Within r²SCAN, La1 S8 Zr4 (space group R3̄m) is found to have a bulk modulus of 57 GPa.
In2 O6 W1 (space group P4₂/mnm) was studied in GW (G₀W₀@r2SCAN), where its calculated least direct gap equals 3.24 eV, its quasiparticle weight at valence top equals 0.74, its quasiparticle weight at conduction bottom equals 0.80, its calculated band gap with spin-orbit coupling equals 3.23 eV and its calculated least direct gap with spin-orbit coupling equals 3.23 eV.